First-principles data

formula	symmetry	functional	bandwidth of hyperbolic dispersion [eV]	⟨ε$_2$^inter⟩ (800–2500 nm)
Pt$_7$Ag$_5$	Pmm2	DFT-r2SCAN	0.00	56
ScMg2Pt	Cmcm	DFT-r2SCAN	0.00	38
Zn3Al9S16	R3m	DFT-r2SCAN	0.00	1.6
Hf$_4$SiC$_2$Sb	P$\bar{6}$m2	DFT-r2SCAN	0.00	30
PdPtCuSn	I$\bar{4}$m2	DFT-r2SCAN	0.00	19
Mg$_4$TiPt$_5$	P4/mmm	DFT-r2SCAN	0.00	44
Nb$_{14}$RhZn	Cmmm	DFT-r2SCAN	0.00	66
Sr$_3$InTi$_2$O$_9$	P$\bar{3}$m1	DFT-r2SCAN	0.00	1.2
Ag$_6$Zn$_6$Ga	P6/mmm	DFT-r2SCAN	0.00	64
CePtAl	Pnma	DFT-r2SCAN	0.00	44
ZnGa$_6$Al	C2/m	DFT-r2SCAN	0.00	72
Ti4C2ON	P2/m	DFT-r2SCAN	0.00	16